First-principles data

CsRb2CdH5 [I4/mcm], H vacancy, site 4c at 0 0 0, in equilibrium with the phases into which the crystal would decompose by r²SCAN with HSE06 band edges (remark: further charges may be stable) => formation energy for EF in the middle of the band gap 0.04 eV
CdIn4As4S [R3m], Sn on In's site, site 3a at 0 0 0.6, in the growth that favours it most by r²SCAN+rVV10 with HSE06 band edges (remark: Its formation energy is below zero at every Fermi level, so either the crystal takes up this defect in bulk, or a competing phase that would limit it isn't listed) => formation energy for EF in the middle of the band gap -0.43 eV
InGa3N4 [Cm], Ga vacancy, site 2a at 0.75 0 0.09, in equilibrium with the phases into which the crystal would decompose by r²SCAN with HSE06 band edges (remark: further charges may be stable) => formation energy for EF in the middle of the band gap 5.91 eV
hexagonal La3CuSiS7 [P6_3, no. 173], Pr_La defect, in the growth environment that most promotes this defect by r²SCAN with HSE06 band edges => formation energy for EF in the middle of the band gap 0.00 eV
monoclinic Ba3Bi2(PO4)4 [C2/c, no. 15], Cl_O defect, 8f site at (0.07, 0.09, 0.05), most favorable growth conditions for the defect by r²SCAN with HSE06 band edges => formation energy for EF in the middle of the band gap 1.47 eV
Al3BC3 [P63cm], C on Al's site, site 4b at 1/3 2/3 0.03, in the growth that favours it most by r²SCAN with HSE06 band edges => formation energy for EF in the middle of the band gap 4.63 eV
monoclinic SrB2S4 [P2_1/c, no. 14], S_i defect, in the growth environment that most promotes this defect by r²SCAN with HSE06 band edges (remark: further charges may be stable) => formation energy for EF in the middle of the band gap 0.78 eV
orthorhombic SrAl2S4 [Fddd, no. 70], Cl_S defect, lattice site 32h, frac. coords 0.0 0.25 0.67, in the growth limit where the defect forms most readily by r²SCAN with HSE06 band edges => formation energy for EF in the middle of the band gap 0.61 eV
SrZrO3 [Pnma], Cr on Zr's site, in the growth that favours it most by r²SCAN with HSE06 band edges => formation energy for EF in the middle of the band gap 0.23 eV
orthorhombic MgPdPt2O6 [Cmmm, no. 65], Mg_i defect, in equilibrium with the competing phases the host would decompose into by r²SCAN with HSE06 band edges (remark: further charges may be stable) => formation energy for EF in the middle of the band gap 4.37 eV
triclinic MgMoO4·H2O [P-1, no. 2], H_i defect, in the growth environment that most promotes this defect by r²SCAN with HSE06 band edges => formation energy for EF in the middle of the band gap 0.47 eV
monoclinic Ca2PtSnO6 [P2_1/c, no. 14], N_O defect, Wyckoff 4e, fractional coordinates (0.14, 0.2, 0.45), defect formation energy minimized over allowed chemical potentials by r²SCAN with HSE06 band edges => formation energy for EF in the middle of the band gap 4.05 eV
monoclinic Y4C7 [P2_1/c, no. 14], H_i defect, in the growth environment that most promotes this defect by r²SCAN with HSE06 band edges => formation energy for EF in the middle of the band gap 0.06 eV
orthorhombic LiVO2(TeO3) [P2_12_12_1, no. 19], Mg_Li defect, in the growth environment that most promotes this defect by r²SCAN with HSE06 band edges => formation energy for EF in the middle of the band gap -0.18 eV
monoclinic PdSeO4 [C2/c, no. 15], Va_O defect, at (0.18, 0.08, 0.78), Wyckoff 8f, μi from equilibrium with the crystal's decomposition phases by r²SCAN with HSE06 band edges (remark: further charges may be stable) => formation energy for EF in the middle of the band gap 0.84 eV
orthorhombic TiSn3O8 [Immm, no. 71], F_O defect, 8m site (0.24, 0, 0.19), most favorable growth conditions for the defect by r²SCAN with HSE06 band edges (remark: further charges may be stable) => formation energy for EF in the middle of the band gap -0.77 eV